Simulation summary

Within r²SCAN+rVV10, Cd2BaTl3Cl3F6 (space group Cmcm, No. 63) is found to have a magnetic moment of 0.00 μB per formula unit. La2B4O9 (space group P-1) was studied in r2SCAN, where its magnetic moment equals 0.00 μB per formula unit. Within r²SCAN+rVV10, CrNiF6 (space group R-3) is found to have a magnetic moment of 0.00 μB per formula unit. Within r2SCAN, AlTcW2Si5 (space group I4mm, No. 107) is found to have a magnetic moment of 0.00 μB per formula unit. Within r2SCAN, NaTmTl2 (space group Fm-3m) (remark: 4f moments left out) is found to have a magnetic moment of 0.00 μB per formula unit. Within HSE06, AgMnPO5 (space group P-1) is found to have a magnetic moment of 0.00 μB per formula unit. Within r2SCAN, CoK2H5 (space group Immm, No. 71) is found to have a magnetic moment of 0.00 μB per formula unit. Fe2Ga2S5 (space group P-3m1) was studied in r²SCAN+rVV10 (remark: not the ground state), where its magnetic moment equals 8.00 μB per formula unit. Rb3Y(BO3)2 (space group Pnnm) was studied in r2SCAN, where its magnetic moment equals 0.00 μB per formula unit. Fe3IrPt3Ni5 (space group Pmmm) was studied in WC (remark: another spin order may be lower), where its magnetic moment equals 13.36 μB per formula unit. Within RPBE, AlFeBi2O6 (space group R3, No. 146) (remark: other calculations of this phase find no net moment) is found to have a magnetic moment of 5.00 μB per formula unit. Be2Co2Si (space group I4/mmm, No. 139) was studied in r2SCAN, where its magnetic moment equals 0.00 μB per formula unit. Within r²SCAN0, hexagonal BaCl2 is found to have a magnetic moment of 0.00 μB per formula unit. Within PBE, TaAs (space group I41md, No. 109) is found to have a magnetic moment of 0.00 μB per formula unit. Mn2Fr9O2F9 (space group Cmcm, No. 63) was studied in r²SCAN+U (remark: the magnetic order is undecided), where its magnetic moment equals 0.00 μB per formula unit. Within r2SCAN, CaNi2Cu2Si (space group Cmmm) is found to have a magnetic moment of 0.00 μB per formula unit. Within r2SCAN, Co3K2Cs2O5 (space group P-1, No. 2) is found to have a magnetic moment of 0.00 μB per formula unit. Within AM05, MgMnNi4Au2N2 (space group I4/mmm) (remark: not the ground state) is found to have a magnetic moment of 3.56 μB per formula unit. CuCoMn2Y2Ge4 (space group C222, No. 21) was studied in PBEsol (remark: another spin order may be lower), where its magnetic moment equals 5.95 μB per formula unit. Within PBE+U, Fe3K2Rb3O6 (space group I-42d, No. 122) (remark: another spin order may be lower) is found to have a magnetic moment of 3.00 μB per formula unit. Within r2SCAN, Mg3Y5H8 (space group P4/mmm, No. 123) is found to have a magnetic moment of 0.00 μB per formula unit. Within r2SCAN, K2Ge2O5 (space group P1, No. 1) is found to have a magnetic moment of 0.00 μB per formula unit. FeAcO6Cl (space group P312, No. 149) was studied in HSE06 (remark: another spin order may be lower), where its magnetic moment equals 2.00 μB per formula unit. Within r2SCAN, BiGdO4 (space group P21/c, No. 14) is found to have a magnetic moment of 0.00 μB per formula unit. FeBaN3 (space group C2/m, No. 12) was studied in PBEsol, where its magnetic moment equals 0.20 μB per formula unit. Cu4Pd2Co8NiPt (space group I4/mmm) was studied in r2SCAN (remark: another spin order may be lower), where its magnetic moment equals 17.06 μB per formula unit. RuFe3Cr4N2 (space group I4/mmm, No. 139) was studied in PBE (remark: doubtful; another spin order may be lower), where its magnetic moment equals 2.32 μB per formula unit. Within r²SCAN+rVV10, Cs3La2Cl9 (space group P-3m1) is found to have a magnetic moment of 0.00 μB per formula unit. Within r²SCAN+rVV10, AgNaTe (space group Pnma, No. 62) is found to have a magnetic moment of 0.00 μB per formula unit. Within r2SCAN, Ga2Sr3N4 (space group Pnnm, No. 58) is found to have a magnetic moment of 0.00 μB per formula unit. Within r²SCAN+rVV10, PuTlCsTe3 (space group P21/m, No. 11) is found to have a magnetic moment of 4.46 μB per formula unit. Within HSE06, Cr3PtAu4 (space group P2/m) is found to have a magnetic moment of 0.00 μB per formula unit.